First-principles data

r²SCAN run on LaSc2AlN4 (R3m, rhombohedral) finished: volume of the conventional unit cell (hexagonal axes) = 291.2 Å³, number of formula units Z = 3, volume per atom = 12.13 Å³
r²SCAN+rVV10 run on Y2AsS (R-3m) finished: volume of the conventional unit cell (hexagonal axes, 12 atoms) = 272.4 Å³
PBE+D3(BJ) run on lead tetrafluoride (I4/mmm, tetragonal) finished: volume of the conventional unit cell = 154.2 Å³, number of atoms in the cell = 10
r²SCAN+rVV10 run on KCuSe (Cmcm) finished: volume of the conventional unit cell = 346.3 Å³, number of formula units Z = 4
optPBE-vdW run on La2Ga2TeSe3 (Pm, monoclinic) finished: volume of the conventional unit cell = 213.4 Å³, number of formula units Z = 1
r²SCAN run on CaNi6Si4 (P-6m2, hexagonal) finished: volume of the conventional unit cell = 137.2 Å³, number of formula units Z = 1, volume per atom = 12.47 Å³
MACE-MPA-0 (machine-learned potential) run on ordered In0.75Ga0.25P0.5As0.5 (Cm, monoclinic) finished: volume of the conventional unit cell (16 atoms) = 426.2 Å³, volume per atom = 26.64 Å³
GGA-PBE run on In2PAs (P-4m2) finished: volume of the conventional unit cell = 112.0 Å³, number of formula units Z = 1
r²SCAN run on MgPb2Sn3Te5Se (Cm, monoclinic) finished: volume of the conventional unit cell (Z = 2) = 770.2 Å³, volume per atom = 32.09 Å³
r²SCAN+rVV10 run on La3YSb4Te4 (Cm, monoclinic) finished: volume of the conventional unit cell = 729.6 Å³, number of formula units Z = 2, volume per atom = 30.40 Å³
r²SCAN run on Hf8CN4 (R-3m, rhombohedral) finished: volume of the conventional unit cell (hexagonal axes, Z = 3) = 562.0 Å³, volume per atom = 14.41 Å³
r²SCAN run on ordered Zr3Ga0.5Al0.5 (P-6m2, hexagonal) finished: volume of the conventional unit cell = 167.0 Å³, number of atoms in the cell = 8
PET-OMAD-S (machine-learned potential) run on LuWO4 (P2/c, monoclinic) finished: volume of the conventional unit cell (12 atoms) = 149.6 Å³, volume per atom = 12.47 Å³
GGA-PBEsol run on Ga3Al2AsSb4 (Imm2, orthorhombic) finished: volume of the conventional unit cell = 550.3 Å³, number of formula units Z = 2, volume per atom = 27.51 Å³
PET-MAD-S 1.6 (machine-learned potential) run on ordered Sn0.25Ge0.25Si0.5O2 (Pmmm, orthorhombic) finished: volume of the conventional unit cell = 111.6 Å³, number of atoms in the cell = 12, volume per atom = 9.302 Å³
PBE+D3(BJ) run on WSSe (P-6m2, hexagonal) finished: volume of the conventional unit cell = 222.8 Å³, number of atoms in the cell = 12